amorphous Al0.5Bi0.5O1.5 was studied in r²SCAN+rVV10 (remark: a learned potential made the glass), where its density d equals 6.36 g/cm3.
Within r²SCAN+rVV10, CdI2-type hafnium(IV) telluride is found to have a dω_max/dP of 3.6 cm-1/GPa, a Gruneisen parameter of the highest phonon mode of 0.49, a smallest Gruneisen parameter of phonon modes at 50 cm-1 and above of 0.4 and a B0 of 25 GPa.
Within r²SCAN+U, CaAcCr2O8 in I-4m2 is found to have a hull distance of 45 meV atom⁻¹, a ρ_calc of 4.59 g/cm3 and an E_form (SOC) of -2.595 eV atom⁻¹.
Within r²SCAN+rVV10, the (100) surface of In2TeSe4 in I4/m is found to have an E_surf of 0.36 J/m2.